Sc2TeS2 (space group Immm), (103) surface by r2SCAN -> surface energy 0.50 J/m²
ZrSc3O (space group P4/mmm), (100) surface by r2SCAN -> surface energy 1.18 J/m²
zinc selenide (ZnSe) (space group R3m), (11-20) surface, 9.9 Å thin film by r²SCAN+D4+SOC (remark: doubtful: it includes the strain energy of another functional's geometry) -> surface energy 0.49 J/m² [lab value: ZnSe (F-43m): surface energy 0.6 J/m² ((110) face, fracture energy, fracture experiments)]
WIn2O4 (space group C2), (112) surface by r²SCAN+rVV10 (remark: perhaps lowered by a distortion) -> surface energy 0.28 J/m²
Au2MgCa (space group P4/mmm), (110) surface, 4.8 Å thin film by HSE06 (remark: doubtful: it includes the strain energy of another functional's geometry) -> surface energy 0.69 J/m²
Bi2Te2O7 (space group C2/m), (010) surface, ending in Bi over 2 O by r2SCAN -> surface energy 0.39 J/m²
Co2Rh3Ru (space group P3m1), (11-20) surface, 4.0 Å thin film by PBEsol -> surface energy 2.94 J/m²
Pd2Sr2Ge (space group Fdd2), (010) surface, outermost layer half a layer of Ge, subsurface Sr by r2SCAN -> surface energy 0.93 J/m²
IrLaSi (space group P213), (100) surface, outermost layer Si, subsurface La by r2SCAN -> surface energy 1.51 J/m²
Zr6C5O (space group C2/m), (10-1) surface by r2SCAN -> surface energy 1.65 J/m²
CuRh3Sr2 (space group R-3m), (02-21) surface by r2SCAN -> surface energy 1.20 J/m²
GaInAg2Ca4 (space group R-3m), (11-20) surface, 7.8 Å thin film by PBEsol -> surface energy 0.75 J/m²
Er2Rb3SbS6 (space group C2/m), (131) surface by r2SCAN -> surface energy 0.30 J/m²
pyrochlore yttrium dititanate, (110) surface by r2SCAN -> surface energy 1.11 J/m²
Li2HgAl2S5 (space group C2), (201) surface by r2SCAN -> surface energy 0.59 J/m²
Ir5TiMg2B2 (space group P4/mbm), (110) surface, outermost layer half a layer of Ti, subsurface MgIr2 by r2SCAN -> surface energy 2.43 J/m²